Simulation summary

According to r2SCAN, Sc2ZnN [Cmcm, #63] has a unit cell volume of 241.4 Å³ and a number of atoms in the cell of 16. According to PBEsol, Fr2NiH4 [I4/mmm] has a unit cell volume (14 atoms) of 322.0 Å³. At the PBE level, Hf3(BO3)4 [R-3, #148] shows a unit cell volume (hexagonal axes, 57 atoms) of 736.4 Å³. According to PBEsol, Ca2TiVO6 [P4/mmm, #123] has a unit cell volume of 109.7 Å³ and a number of atoms in the cell of 10. According to r2SCAN, HfGe2N4 [Pnma, #62] has a unit cell volume (Z = 4) of 366.0 Å³ and a volume per atom of 13.07 Å³. According to SevenNet-0+D3(BJ) (machine-learned potential), ZrN2O6F2 [P-3m1, #164] has a unit cell volume (Z = 1) of 135.7 Å³. According to rVV10, C6H12CuN2O8 [P-1, #2] has a unit cell volume of 258.6 Å³ and a number of atoms in the cell of 29. According to PBEsol, LiAgTe [Cmme, #67] has a unit cell volume (12 atoms) of 315.5 Å³. According to r2SCAN, CdSnAsP [I212121] has a unit cell volume (Z = 4) of 430.2 Å³. At the SevenNet-l3i5 (machine-learned potential) level, ZrTiO4 [P-4m2] shows a unit cell volume of 65.61 Å³, a number of atoms in the cell of 6 and a volume per atom of 10.94 Å³. According to r2SCAN+D3(BJ), rhombohedral S has a unit cell volume (hexagonal axes) of 416.0 Å³ and a number of atoms in the cell of 18. At the r2SCAN level, PbCd6S7 [R3m, #160] shows a unit cell volume (hexagonal axes, 42 atoms) of 1120 Å³. At the HSE06 level, AgAu5Ga2 [I4/mmm] (remark: doubtful: it relaxed to a cell whose proportions differ from the given one's by over 8%) shows a unit cell volume of 275.4 Å³ and a number of atoms in the cell of 16. At the RPBE level, La2MgTiO6 [P21/c] shows a unit cell volume (Z = 2) of 257.4 Å³. At the r2SCAN level, skutterudite LaOs4Sb12 shows a unit cell volume of 821.8 Å³ and a number of formula units Z of 2. At the LDA level, Zr2NC [R-3m, #166] shows a unit cell volume (hexagonal axes) of 145.5 Å³ and a number of atoms in the cell of 12. According to BEEF-vdW, CeOs2Si2 [I4/mmm, #139] has a unit cell volume (10 atoms) of 172.9 Å³. At the r2SCAN+rVV10 level, BaPrCuS3 [Pnma, #62] shows a unit cell volume (24 atoms) of 585.6 Å³. At the r2SCAN level, TiMn2Fe4Ga6 [Immm, #71] shows a unit cell volume (26 atoms) of 358.8 Å³. At the EAM (force field) level, hcp Ti shows a unit cell volume of 35.34 Å³ and a number of atoms in the cell of 2. According to PBE, K5AuSb2 [R-3m, #166] has a unit cell volume (hexagonal axes) of 911.0 Å³ and a number of atoms in the cell of 24. According to rVV10, C6H16Al2Cl4N2 [P-1, #2] has a unit cell volume (30 atoms) of 332.3 Å³. At the r2SCAN level, Ti2V3Ru [R-3m, #166] shows a unit cell volume (hexagonal axes, Z = 3) of 265.7 Å³. At the HSE06 level, Al2CuAgO4 [P-6m2, #187] shows a unit cell volume of 84.06 Å³, a number of formula units Z of 1 and a volume per atom of 10.51 Å³.